Computed values

Q: What does hybrid DFT (HSE06) give for LaAg4 in I4/mmm?
A: The volume of the conventional unit cell is 223.5 Å³ and the number of formula units Z is 2.